DFT results

Calculations on CdZn2S3 (space group Cc, no. 9) with HSE06 hybrid DFT yield a total spin moment of 0.00 μB/formula unit.